Calculated properties

[r2SCAN meta-GGA] trigonal Na₆Zr₁₄N₂₁ [#147]: net magnetic moment = 0.00 μB per formula unit
[r2SCAN+rVV10] hexagonal ScTiB₄ [#191]: net magnetic moment = 0.00 μB per formula unit
[r2SCAN+rVV10] orthorhombic Y₃Se₂S [#71]: net magnetic moment = 0.00 μB per formula unit
[r2SCAN meta-GGA] orthorhombic SrIr₂Al₃ [#63]: net magnetic moment = 0.00 μB per formula unit
[r2SCAN+U] triclinic NaCa₉Ti₉TaSi₁₀O₅₀ [#1]: net magnetic moment = 0.00 μB per formula unit
[r2SCAN meta-GGA] cubic LuMnCo₄ [#216]: net magnetic moment = 10.09 μB per formula unit
[r2SCAN meta-GGA] tetragonal La₂Cr₂O₃Se₂ [#139]: net magnetic moment = 0.00 μB per formula unit
[r2SCAN meta-GGA] orthorhombic CdPt₃O₆ [#65]: net magnetic moment = 0.00 μB per formula unit
[BEEF-vdW] tetragonal ZrMoSi₆ [#123]: net magnetic moment = 0.39 μB per formula unit
[r2SCAN meta-GGA] tetragonal LaBC₅ [#109]: net magnetic moment = 0.00 μB per formula unit
[r2SCAN meta-GGA] WRhPt4 [Pmmm]: net magnetic moment = 1.36 μB per formula unit
[DFT (PBEsol)] layered perovskite Sr2RuO4 [I4/mmm]: net magnetic moment = 0.00 μB per formula unit
[HSE06 hybrid DFT] monoclinic LaTaO₄ [#11]: net magnetic moment = 0.00 μB per formula unit
[r2SCANh] AgBi8Sc7(BO3)16 [P1]: net magnetic moment = 0.00 μB per formula unit
[r2SCAN meta-GGA] MnNi3Cu3 [I4mm] (remark: another spin order may be lower): net magnetic moment = 5.70 μB per formula unit
[r2SCAN+SOC] cubic Ni₄MnGe₃ [#229] (remark: not the ground state): net magnetic moment = 4.46 μB per formula unit
[r2SCAN meta-GGA] triclinic Sr₅La₃Ru₄Ta₄O₂₄ [#1] (remark: the magnetic order is undecided): net magnetic moment = 1.00 μB per formula unit
[r2SCAN meta-GGA] tetragonal BaSrTcO₄ [#107]: net magnetic moment = 0.00 μB per formula unit
[PBEsol+U+SOC] rhombohedral Co₂GaBiO₆ [#146] (remark: not the ground state): net magnetic moment = 5.19 μB per formula unit
[HSEsol] tetragonal BaCdSb₂ [#139]: net magnetic moment = 0.00 μB per formula unit
[MS2] CoIn [Pm-3m] (remark: another spin order may be lower): net magnetic moment = 0.83 μB per formula unit
[r2SCAN meta-GGA] Ba3Sr3Sb2N2 [R-3m]: net magnetic moment = 0.00 μB per formula unit
[PBEsol+U] tetragonal PbRu₂SnO₆ [#123] (remark: another spin order may be lower): net magnetic moment = 2.90 μB per formula unit
[r2SCAN+rVV10] WO3(N2O4) [P1]: net magnetic moment = 0.00 μB per formula unit